Calculations on VCs2PoSe2 (C2/m) with r²SCAN+rVV10 yield a unit cell volume of 946.1 Å³ and a number of formula units Z of 4.
With DFT-r2SCAN, we obtain for Cu2BaP4 (Fddd) a cell volume (Z = 8) of 1180 Å³.